Computed values

We ran r2SCAN+rVV10 with HSE06 band edges on a Sr vacancy in Sr3AlSb3 (Cmce) (8f position, fractional coordinates 0, 0.19, 0.15, synthesis conditions most favouring the defect) (remark: further charges may be stable) and found that its formation energy with Fermi level in mid gap is 1.63 eV.

When n-type carriers in rock-salt potassium hydride is calculated with HSE06+SOC, the Seebeck coefficient at 300 K (doping 1e+18 per cm³) is -536 μV/K, the Seebeck coefficient at 300 K (doping 1e+19 per cm³) is -339 μV/K, the Seebeck coefficient at 300 K (doping 1e+20 per cm³) is -156 μV/K and the Seebeck coefficient at 300 K (doping 1e+21 per cm³) is -42 μV/K.

We ran r2SCAN on PrMoO4Cl (P21/c) (remark: 4f levels left out) and found that its calculated band gap is 3.16 eV.

We ran r2SCAN+rVV10 with HSE06 band edges on S on F's site in AsSF (P21/m) (in the growth that favours it most) and found that its formation energy with Fermi level at valence band top (charge +1) is 0.38 eV, its formation energy with Fermi level at valence band top (charge 0) is 0.88 eV and its formation energy with Fermi level at valence band top (charge -1) is 2.25 eV.

When the distorted antiperovskite Ca3AsN(110)/α-GaGeTe(0001) interface is calculated with r2SCAN+rVV10 with HSE06 band edges, the valence offset (film less substrate) is 0.258 eV and the conduction offset (film less substrate) is 1.08 eV.

We ran HSE06 on rock-salt ZrC (Fm-3m) (-3% biaxial strain in the (110) plane) and found that its lowest optical phonon at the zone centre (negative if imaginary) is 388.9 cm⁻¹.

When Y4Rh (Pm) is calculated with r2SCAN, the volume is 29.0 Å³ per atom.

When Fe4As5O13 (P-1) is calculated with r2SCAN+U, the elastic constant (C44) is 34.5 GPa, the elastic constant (C55) is 27.7 GPa, the elastic constant (C66) is 33.6 GPa, the elastic constant (C14) is -7.9 GPa, the elastic constant (C15) is -5.0 GPa and the elastic constant (C16) is 10.1 GPa.

When AgCu2SbS4 (I-42m) is calculated with r2SCAN, the wavelength (dip in reflectance) is 500 nm and the reflectance (dip in reflectance) is 23 %.

When YMoN3 (P21/m) (at T = 600 K) is calculated with r2SCAN, the lattice thermal conductivity within one 100 nm grain (a) is 3.8 W/(m K), the lattice thermal conductivity within one 100 nm grain (b) is 7.7 W/(m K) and the lattice thermal conductivity within one 100 nm grain (c) is 3.2 W/(m K).

We ran HSE06 on Cl on O's site in gamma-Y2Si2O7 (P21/c) (site 4e at 0.29 0.55 0.14) and found that its transition level above valence band (+1/-1) is 5.25 eV and its transition level below conduction band (+1/-1) is 1.47 eV.

We ran HSE06 on AlGaN2 (P3m1) (under uniaxial strain of -1.2% in the [11-20] direction) and found that its lattice constant a is 3.133 Å, its lattice constant c is 15.37 Å, its density is 4.795 g/cm³, its mean distance to the nearest neighbour is 1.902 Å, its shortest distance from Ga to its first shell of neighbours is 1.921 Å and its longest distance from Ga to its first shell of neighbours is 1.955 Å.

When Zr2O(AsO4)2 (C2/m) is calculated with r2SCAN, the bulk modulus is 76 GPa.

We ran r2SCAN on Mo62B38 glass (at.%) (remark: a learned potential made the glass) and found that its Kubo-Greenwood resistivity at 300 K is 150 μΩ cm.

We ran r2SCAN+rVV10 with HSE06 band edges on Si vacancy in SiSe2 (P21/c) (site 4e at 0.36 0.2 0.36, in the growth that favours it most) (remark: further charges may be stable) and found that its formation energy with Fermi level at valence band top (charge +2) is 0.86 eV, its formation energy with Fermi level at valence band top (charge +1) is 1.40 eV, its formation energy with Fermi level at valence band top (charge 0) is 1.91 eV, its formation energy with Fermi level at valence band top (charge -1) is 3.52 eV, its formation energy with Fermi level at valence band top (charge -2) is 5.43 eV and its formation energy with Fermi level at valence band top (charge -3) is 8.97 eV.

We ran r2SCAN on AgZr2(PO4)3 (silver zirconium phosphate) (R-3c) and found that its mean phonon frequency (Ag) is 48 cm-1, its mean phonon frequency (Zr) is 232 cm-1, its mean phonon frequency (P) is 652 cm-1 and its mean phonon frequency (O) is 495 cm-1.

We ran r2SCAN on CaY2Mg2 (Cmcm) and found that its log moment slope with log volume is 0.33 and its hydrostatic bulk modulus is 35.5 GPa.

We ran r2SCAN on VAuGa (P21/m) and found that its quadrupole coupling size (Ga) is 24.1 MHz and its highest NQR line (Ga) is 12.2 MHz.

We ran PET-MAD-S 1.6 (machine-learned potential) on Cd3Zn3SeTe5 (P3m1) (under an applied pressure of 2 GPa) and found that its lowest optical phonon at the zone centre (negative if imaginary) is 18.97 cm⁻¹.

We ran r2SCAN on Tl3ZrF7 (R3m) and found that its electrons per atom (filled shells, F 2p) is 5.6 and its band centre from the valence band top (filled shells, F 2p) is -2.73 eV.

We ran r2SCAN on Ba4AcIr3O12 (C2/m) and found that its energy above hull is 1 meV/atom, its cohesive energy is 5.52 eV/atom, its density is 8.15 g/cm³ and its formation energy with spin-orbit coupling is -2.178 eV/atom.

We ran PBEsol on a neutral Br vacancy (next to 2 Ge and 1 Pb) in a sheet of PbGe2Br6 (supercell size: 27 atoms) and found that its ionization potential is 4.78 eV.

When NiIrSn4 (P4/mmm) is calculated with r2SCAN, the nearest neighbours (Ni–Sn) is 2.70 Å and the nearest neighbours (Ir–Sn) is 2.74 Å.

We ran r2SCAN on MgZrPd2Bi2 (I-42d) (at T = 300 K) (remark: metallic, and in good metals electrons carry most of the heat; the lattice part leaves out scattering by electrons, so may be too high) and found that its lattice thermal conductivity (a) is 5.0 W/(m K), its lattice thermal conductivity (b) is 5.0 W/(m K) and its lattice thermal conductivity (c) is 4.7 W/(m K).